Ag2Pd5U [No. 139] by r2SCAN -> tensile strain at maximum stress 16 %, c-axis ideal tensile strength σ_ideal 12.15 GPa